Computed values

## orthorhombic Bi2GeO5 in Cmc21, F-for-O substitution, crystallographic site 8b, atomic coordinates (0.1, 0.17, 0.41)
HSE06 results
transition level above valence band (+1/-1): 2.96 eV
transition level below conduction band (+1/-1): 0.83 eV

## orthorhombic Y5ZrRh6 in Immm
r2SCAN results
unscreened plasma energy of free electrons: 4.38 eV
least unscreened plasma energy over polarisations: 4.25 eV
lowest plasmon: 11.39 eV
plasmonic quality −ε1/ε2 at 633 nm: 0.35
sunlight absorbed by an opaque piece: 42 %
daylight through a 10 nm film: 43 %